At the r2SCAN with HSE06 band edges level, the point defect Zr_i in Cu4 S16 Zr7 (R3m, No. 160) shows a (+/0) defect level above the top of the valence band of 1.08 eV and a donor ionization energy (+/0) of 0.01 eV.

According to r2SCAN+rVV10, Be1 Te2 Zn1 (Cm, No. 8) has a root-mean-square displacement of zinc atoms along a at 298 K of 0.113 Å, a b-axis RMS displacement of Zn at 298 K of 0.117 Å, a √⟨u_c²⟩ of Zn at 298 K of 0.112 Å, a root-mean-square displacement of beryllium atoms along a at 298 K of 0.109 Å, a b-axis RMS displacement of Be at 298 K of 0.112 Å and a √⟨u_c²⟩ of Be at 298 K of 0.112 Å.

According to r²SCAN, O4 Sb1 Tl1 (Cmmm, No. 65) has a thallium 6s occupation number per atom of 0.7, an occupied Tl 6s band centre relative to the VBM of -5.38 eV, a thallium 6p occupation number per atom of 0.7, an occupied Tl 6p band centre relative to the VBM of -3.22 eV, an antimony 5s occupation number per atom of 0.7 and an occupied Sb 5s band centre relative to the VBM of -8.06 eV.

At the r2SCAN and r2SCAN+rVV10 level, Ge1 S2 Sn1 (Pmn2_1, No. 31) shows a largest linear electro-optic coefficient of 2.69 pm/V, a maximum electro-optic figure of merit n³r of 108 pm/V and a largest n³r divided by the dielectric constant along the field of 4.06 pm/V.